formula; symmetry; method; intermediate-to-maximum principal plasma frequency ratio; integrated solar absorptance A_sol of an optically flat surface [%]; visible light transmittance of a film 10 nm thick [%]; plasmonic FOM (−Re ε/Im ε) at 633 nm; spectral reflectance at 633 nm [%]; polarization-dependent reflectance difference (633 nm) [points]
cubic ScCo3C; Pm-3m, #221; r2SCAN; 1; 53; 23; 0.00; 51; 0